Computed values

crystal & symmetry & method & volume of the conventional unit cell [Å³] & number of atoms in the cell \\
\hline
Co2IrCu3Al3 & Fmm2 & PET-OMat-S (machine-learned potential) & 449.7 & 36 \\